Simulation summary

Within MS-PBEl, triclinic AlGa3Se2S2Te2 in P1 is found to have a median energy of optical transitions of 5.421 eV.
thortveitite-type scandium digermanate in C2/m (at 12 GPa) was studied in r²SCAN, where its median energy of optical transitions equals 9.803 eV.
Within mBJ, 4H-zinc(II) sulfide (+1% biaxial strain in the (11-20) plane) is found to have a median energy of optical transitions of 7.708 eV.
monoclinic PbTiGeO5 in C2/c (at 4 GPa) was studied in r²SCAN, where its median energy of optical transitions equals 6.718 eV.